{"formula": "silver(I) tungstate (Ag2WO4)", "sg": "Fd-3m", "xc": "GGA-PBEsol", "cell volume V [Å³]": 796.0, "number of atoms in the cell": 56}
{"formula": "BaYbCu2P2", "sg": "P-3m1", "xc": "r²SCAN", "cell volume V [Å³]": 121.3, "number of formula units Z": 1, "volume per atom [Å³]": 20.21}
{"formula": "ruthenium sesquisilicide (Ru2Si3)", "sg": "P6_3/mmc", "xc": "PET-OMat-S (machine-learned potential)", "cell volume V (Z = 2) [Å³]": 149.7}
{"formula": "CuFe2O4", "sg": "C2/m", "xc": "r²SCAN+U", "cell volume V [Å³]": 157.1, "number of formula units Z": 2}
{"formula": "Li2CdGeO4", "sg": "C2/m", "xc": "GGA-PBEsol", "cell volume V (16 atoms) [Å³]": 163.9}
{"formula": "KSb2", "sg": "C2/m", "xc": "r²SCAN", "cell volume V (12 atoms) [Å³]": 434.9, "volume per atom [Å³]": 36.24}
{"formula": "KLiTe", "sg": "P4/nmm", "xc": "GGA-PBEsol", "cell volume V [Å³]": 174.3, "number of formula units Z": 2}
{"formula": "Pt4CdGa4Si3", "sg": "R3m", "xc": "revTPSS", "cell volume V (hexagonal axes) [Å³]": 622.4, "number of atoms in the cell": 36}
{"formula": "W9N", "sg": "Amm2", "xc": "r²SCAN", "cell volume V [Å³]": 295.8, "number of formula units Z": 2, "volume per atom [Å³]": 14.79}
{"formula": "LaCuSi", "sg": "P6_3/mmc", "xc": "HSE", "cell volume V [Å³]": 129.4, "number of atoms in the cell": 6}
{"formula": "HgPbSe2", "sg": "P3m1", "xc": "PET-OMat-S (machine-learned potential)", "cell volume V (Z = 1) [Å³]": 142.1}
{"formula": "InCrBr3", "sg": "P21/c", "xc": "r²SCAN+U+rVV10", "cell volume V [Å³]": 565.6, "number of formula units Z": 4}
{"formula": "Ga3AlNSb3", "sg": "Pmm2", "xc": "r²SCAN+SOC", "cell volume V [Å³]": 189.6, "number of atoms in the cell": 8}
{"formula": "Rh2Pd3", "sg": "I4/mmm", "xc": "SOGGA", "cell volume V (Z = 2) [Å³]": 139.6, "volume per atom [Å³]": 13.96}
{"formula": "L12 ScIr3", "sg": "Pm-3m", "xc": "vdW-DF-C09", "cell volume V (Z = 1) [Å³]": 59.23}
{"formula": "C14H8Se2", "sg": "Pbca", "xc": "PET-OMat-S+D3(BJ) (machine-learned potential)", "cell volume V [Å³]": 1100, "number of atoms in the cell": 96}